Computed values

cubic silver molybdate (Fd-3m) was studied in revPBE+D3 (remark: D3 may have made this false; the highest of several), where its LO phonon at Γ equals 841 cm⁻¹.